Computed values

## Pd2CoNiSb8 [P-1], -0.75% (001) biaxial strain
DFT-r2SCAN results
longest Sb–neighbour distance in the first coordination sphere: 2.842 angstrom
strain along the (001) plane normal: 0.462 %